Simulation summary

When an Ag dopant on an In site in D022 InPd₃ (1-in-8 replacement) is calculated with r2SCAN+SOC, the density of states N(E) averaged over approximately E_F ± 0.4 eV is 0.583 states/eV per atom.

We ran DFT (r2SCAN) on GaIn₆Te₆Se [Cm] and found that its density of states N(E) averaged over approximately E_F ± 0.4 eV is 0.410 states/eV per atom.

When a neutral Cu vacancy (site 4 of 4) in Cu3P [P63cm] (24-atom cell) is calculated with MS1, the density of states N(E) averaged over approximately E_F ± 0.4 eV is 0.172 states/eV per atom.

We ran AM05 on In₆Cd₃Hf₂La [C2/m] and found that its density of states N(E) averaged over approximately E_F ± 0.4 eV is 0.404 states/eV per atom.

We ran DFT (PBEsol) on a neutral O vacancy (6-fold site) in Ba3GaO5 [I4/mcm] (36-atom cell) and found that its density of states N(E) averaged over approximately E_F ± 0.4 eV is 0.651 states/eV per atom.

We ran hybrid DFT (HSE06) on FrPtCl5F [Cm] and found that its density of states N(E) averaged over approximately E_F ± 0.4 eV is 0.795 states/eV per atom and its max. Γ phonon freq. (computed cell) is 523.8 cm⁻¹.

We ran DFT (PBEsol) on Al₅InN₃P₃ [P3m1] and found that its density of states N(E) averaged over approximately E_F ± 0.4 eV is 0.104 states/eV per atom.

When LaSrAs₂O₈ [I4̄] is calculated with r2SCAN+D4, the density of states N(E) averaged over approximately E_F ± 0.4 eV is 0.756 states/eV per atom.

We ran hybrid DFT (HSE06) on Mn substituting for Al (site 1 of 2) in D022 VAl3 [I4/mmm] (16.7% Mn) (remark: doubtful: the average over energy may be far from the value at the Fermi level itself, and can even change the other way) and found that its density of states N(E) averaged over approximately E_F ± 0.4 eV is 0.220 states/eV per atom.

When Cu₂NiPt [P4/mmm] is calculated with vdW-DF3-opt1, the density of states N(E) averaged over approximately E_F ± 0.4 eV is 1.351 states/eV per atom.

When a neutral Ag-on-In antisite (next to 3 Ag and 6 In) in Au3Ag3In2 [P3m1] (32-atom cell) is calculated with optB88-vdW, the density of states N(E) averaged over approximately E_F ± 0.4 eV is 0.311 states/eV per atom.

We ran hybrid DFT (HSE06) on ZnHf₂N [Cmcm] and found that its density of states N(E) averaged over approximately E_F ± 0.4 eV is 0.303 states/eV per atom.